DFT results

With r2SCAN meta-GGA, we obtain for orthorhombic ScHf4Zr3 (Pmm2, No. 25) a volume of 22.6 Å³ per atom.
With DFT (PBEsol), we obtain for monoclinic Cr5NiTe8 (P2/m, No. 10) a volume of 22.0 Å³ per atom.